First-principles data

compound, space group, functional, result
InAl3N4, "R3m, #160", r²SCAN, cell volume V (hexagonal axes) 279.2 Å³; number of formula units Z 3
W3VC4, "Pmm2, #25", r²SCAN, unit cell volume 81.12 Å³; number of formula units Z 1